PBE gives Sn2Si4CGe5 [P3m1] a unit-cell volume of 271.2 Å³ and a number of formula units Z of 1.

LDA predicts that Mn5Si3-type Zr5Si3 [P63/mcm] has a unit cell volume (Z = 2) of 294.2 Å³.

HISS+SOC gives trigonal NiSrSeO$_{6}$ [P312, no. 149] a volume of the unit cell (9 atoms) of 107.3 Å³.

r2SCAN predicts that Y2Ir2Al [Immm] has a unit cell volume (Z = 2) of 201.7 Å³.

vdW-DF-cx gives monoclinic Zn$_{2}$CdMg$_{3}$O$_{6}$ [Pm, no. 6] a cell volume V of 154.3 Å³ and a number of atoms in the cell of 12.

r2SCAN gives rhombohedral Pd$_{2}$KO$_{3}$ [R$\bar{3}$m, no. 166] a unit cell volume (hexagonal axes) of 597.6 Å³, a number of atoms in the cell of 36 and a volume per atom of 16.60 Å³.

SevenNet-0 (machine-learned potential) predicts that cubic SnMn$_{3}$ [Fm$\bar{3}$m, no. 225] (remark: not the ground state) has a cell volume V (16 atoms) of 228.2 Å³.

HSE06 gives orthorhombic ordered In$_{0.25}$Al$_{0.75}$P$_{0.75}$Sb$_{0.25}$ [Pmm2, no. 25] a cell volume (8 atoms) of 190.0 Å³.

rigid-ion Morse (force field) gives monoclinic TiGeSi$_{2}$O$_{8}$ [Pm, no. 6] a unit cell volume (12 atoms) of 109.4 Å³.

r2SCAN+U predicts that triplite-type Co$_{2}$PO$_{4}$F has a volume of the unit cell of 713.0 Å³, a number of formula units Z of 8 and a volume per atom of 11.14 Å³.

HSE06 predicts that CaZn2 [Fd-3m] has a volume of the conventional unit cell of 497.7 Å³, a number of formula units Z of 8 and a volume per atom of 20.74 Å³.

PET-OMAD-S (machine-learned potential) predicts that cubic BiHfSrKO$_{6}$ [F$\bar{4}$3m, no. 216] has a unit cell volume of 561.8 Å³ and a number of atoms in the cell of 40.

HSE06+D3(BJ) gives hexagonal NbWS$_{4}$ [P$\bar{6}$m2, no. 187] a unit cell volume of 104.4 Å³, a number of atoms in the cell of 6 and a volume per atom of 17.41 Å³.

r2SCAN gives trigonal ordered Ta$_{1.5}$Nb$_{1.5}$C$_{2}$ [P3m1, no. 156] a conventional cell volume of 133.4 Å³, a number of atoms in the cell of 10 and a volume per atom of 13.34 Å³.

GFN1-xTB (tight binding) predicts that orthorhombic GaIn$_{2}$N$_{3}$ [Cmc2$_{1}$, no. 36] has a volume of the unit cell (24 atoms) of 375.9 Å³.

PET-OMAD-S (machine-learned potential) predicts that Ti2Pt2AlAs [Pmn21] has a unit cell volume (Z = 2) of 184.9 Å³.